DFT results

L12 Ir3Ta
functional: r2SCAN meta-GGA
modulus of elasticity in shear: 230 GPa
Young's modulus (Y): 567 GPa
negative ratio of transverse to axial strain: 0.23
mass density: 21.2 g/cm^3
hydrostatic bulk modulus: 351 GPa
universal anisotropy: 0.25
experimental value: density 20.6 g/cm³ (approximate)

Rb2Cu2NiCl6 [P-1]
functional: r2SCAN+U+rVV10
4p-projected electron count per Rb site in the occupied bands: 6.0
mean energy of the filled rubidium 4p states measured from the valence band edge: -10.70 eV
3d-projected electron count per Cu site in the occupied bands: 9.8
mean energy of the filled copper 3d states measured from the valence band edge: -1.01 eV
3d-projected electron count per Ni site in the occupied bands: 8.3
mean energy of the filled nickel 3d states measured from the valence band edge: -4.57 eV

tetragonal Ag2Ba3O4Br2 [I4/mmm]
functional: r2SCAN+rVV10
average surface energy γ_avg of the Wulff particle: 0.47 J/m²
percentage area of the main crystallographic form in the equilibrium habit: 62 %
flatness of the minimum-surface-energy crystal shape: 3.42
Wulff shape elongation: 1
degree of sphericity of the equilibrium crystal habit: 0.73
5 nm particle formation energy: -1.861 eV per atom

tetragonal ordered Mg0.2Zn0.8S(120) surface [I-4]
functional: r2SCAN meta-GGA
E_surf: 0.57 J/m²

orthorhombic Rb2SeOF4 [Cmcm]
functional: r2SCAN meta-GGA
first-neighbor distance r(Se–O): 1.61 Å
first-neighbor distance r(Se–F): 1.99 Å
first-neighbor distance r(Rb–F): 2.77 Å

orthorhombic Al2Ca3N4 [Pnna], at 300 K
functional: r2SCAN meta-GGA
κ_lat: 4.3 W/(m·K)
phonon thermal conductivity of the isotopically pure crystal: 4.3 W/(m·K)
κ_ph with boundary scattering for 100 nm grains: 3.5 W/(m·K)
phononic thermal diffusivity: 1.9 mm²/s
isochoric heat capacity Cv: 2.25 MJ/(m³ K)
heat-capacity-weighted anharmonic linewidth-to-frequency ratio in percent: 2.0

BiNbO4 [Cmc21]
functional: r2SCAN meta-GGA
electron band mass: 1.00 m₀

monoclinic BiTi4Hf [C2/m]
functional: r2SCAN meta-GGA
stiffness coefficient c11: 161 GPa
stiffness coefficient c12: 88.1 GPa
stiffness coefficient c13: 47.8 GPa
stiffness coefficient c22: 148 GPa
stiffness coefficient c23: 87.2 GPa
stiffness coefficient c33: 173 GPa

orthorhombic HfZnCa2S5 [Cmc2_1], at 300 K
functional: r2SCAN meta-GGA
lattice thermal conductivity along the a axis within a single 100 nm grain: 2.3 W/(m·K)
grain-interior phonon thermal conductivity parallel to b at 100 nm grain size: 0.76 W/(m·K)
intragrain lattice thermal conductivity along c for a grain size of 100 nm: 0.66 W/(m·K)

tetragonal ordered Hf0.5Zr0.5C [P4/mmm]
functional: r2SCAN meta-GGA
TCR at room temperature: 0.51 % per K
volume resistivity at 77 K: 1.0 uOhm cm
electrical resistivity ρ at room temperature of a 8 nm wire oriented along the most favourable of the three axes: 40 uOhm cm
current-weighted electron mean free path at room temperature: 22 nm
transport relaxation time τ_tr (Drude model, 300 K): 27 fs
κ_el at room temperature from the Wiedemann–Franz relation: 44 W/(m·K)

trigonal CaBa2Te3 [P-3m1]
functional: DFT-LDA
minimum optical phonon frequency ω_min at the Γ point (imaginary modes negative): 59.68 1/cm

tetragonal Pd9Zr2Ca [P4/mmm], neutral Zr-site vacancy (V_Zr), 24-atom cell
functional: r2SCAN meta-GGA
N(E) within ~0.4 eV of E_F: 0.662 states/eV per atom

tetragonal Rh4CrTi5 [P4/mmm]
functional: r2SCAN meta-GGA
total magnetic moment per atom: 0.00 μ_B/atom

monoclinic Zr2AgNa3Se6 [C2/m]
functional: r2SCAN meta-GGA
r2SCAN gap without SOC: 1.25 eV

tetragonal Bi2Ba7SbO2 [I4/mmm], recoil-free γ-ray resonance absorption by antimony-121
functional: r2SCAN+rVV10
Sb Mössbauer isomer shift with respect to InSb: 1.27 mm/s
Sb Mössbauer quadrupole coupling constant e²qQ: 0.61 mm/s

tetragonal AlAgSiSe4 [I-4], Si-site vacancy (V_Si), in the growth that favours it most
functional: r2SCAN+rVV10 with HSE06 band edges
remark: further charges may be stable
E_form (E_F at midgap): 2.29 eV

tetragonal ZnBa2O2F2 [I4/mmm]
functional: r2SCAN with spin–orbit coupling
valence-band spin-splitting energy: 0.00 meV
VB spin-splitting coefficient α: 0.00 eV Å
spin splitting Δ_CB: 0.00 meV
linear spin-splitting coefficient of the conduction band: 0.00 eV Å

tetragonal Al2VNb [I4/mmm]
functional: r2SCAN meta-GGA
C_abs/V of a small sphere in water (400–700 nm): 16 μm²/μm³
C_abs/V of a small sphere in water (700–1350 nm): 4.5 μm²/μm³

tetragonal RuScLaGe2 [I-4m2], recoil-free γ-ray resonance absorption by ruthenium-99
functional: r2SCAN meta-GGA
Ru isomer shift δ (vs. Ru metal): -0.46 mm/s
Ru Mössbauer quadrupole coupling constant e²qQ: 0.00 mm/s
V_zz at the Ru nucleus: 0.059 ×10²¹ V/m²
η of the EFG at Ru: 0.00

painite (CaAl9ZrO18B), (10-10) slab, outermost layer 2 O, subsurface O and 3 O, from the bulk band edges
functional: HSE06 hybrid DFT
surface ionization potential: 8.88 eV

orthorhombic CaSr2O3 [Fddd]
functional: r2SCAN meta-GGA
dominant Raman mode frequency: 424 1/cm
Raman peak area percent (strongest line): 29
differential Raman cross section per unit volume of the strongest line: 1.8 ×10⁻⁹ per cm per sr
differential Raman cross section per unit volume summed over all lines: 6.1 ×10⁻⁹ per cm per sr
directionally averaged high-frequency permittivity: 3.53

RbBaScSi3O9 [P21/c], Rb vacancy, in the growth that favours it most
functional: r2SCAN with HSE06 band edges
remark: further charges may be stable
E_form (E_F at midgap): 0.03 eV

orthorhombic CoCs2S2 [Ibam]
functional: r2SCAN+rVV10
average second-order on-site IFC of Cs atoms: 34 N/m
average second-order on-site IFC of Co atoms: 118 N/m
average second-order on-site IFC of S atoms: 88 N/m

monoclinic NpFr5O6 [C2/m]
functional: HSE06 hybrid DFT
theoretical band gap: 3.19 eV

orthorhombic ordered Mg2.5Zn0.5N2 [Pmmn]
functional: r2SCAN meta-GGA
vibrational free energy at 50 K: 68 meV/atom
vibrational free energy at 100 K: 68 meV/atom
vibrational free energy at 200 K: 61 meV/atom
vibrational free energy at 298 K: 47 meV/atom
vibrational free energy at 600 K: -32 meV/atom
vibrational free energy at 1000 K: -191 meV/atom

monoclinic Ga2Ca3N4 [C2/c], H at an interstitial site (H_i), in the growth that favours it most
functional: r2SCAN with HSE06 band edges
charge-state +1 formation energy (E_F at the VB maximum): -0.54 eV
charge-state -1 formation energy (E_F at the VB maximum): 3.42 eV

KAg7Cd4Ge4S16 [P1]
functional: r2SCAN meta-GGA
modulus of elasticity in shear: 13 GPa
Young's modulus (Y): 35 GPa

monoclinic ZnNa2AsH [P2_1/m]
functional: r2SCAN meta-GGA
first-neighbor distance r(Zn–H): 1.71 Å
first-neighbor distance r(Zn–As): 2.49 Å
first-neighbor distance r(Na–H): 2.50 Å

tetragonal Al4Au3Ca2Ge [P-4m2]
functional: r2SCAN meta-GGA
ρλ figure of merit along the worst transport axis: 28.1 ×10⁻¹⁶ Ω m²

tetragonal Ir5Nb4Ti [P4/mmm]
functional: r2SCAN meta-GGA
imaginary part of the dielectric constant due to interband transitions at 3 eV: 26
imaginary part of the dielectric constant due to interband transitions at 5 eV: 14

Ca3AlN3 [P21/c], La on Ca's site, site 4e at 0.08 0.14 0.15, in the growth that favours it most
functional: r2SCAN with HSE06 band edges
remark: further charges may be stable
charge-state +1 formation energy (E_F at the VB maximum): -1.55 eV
charge-state -1 formation energy (E_F at the VB maximum): 5.58 eV

cubic Cr4AlCuS8 [F-43m]
functional: r2SCAN meta-GGA
vibrational free energy at 50 K: 48 meV/atom
vibrational free energy at 100 K: 47 meV/atom
vibrational free energy at 200 K: 36 meV/atom
vibrational free energy at 298 K: 16 meV/atom
vibrational free energy at 600 K: -85 meV/atom
vibrational free energy at 1000 K: -276 meV/atom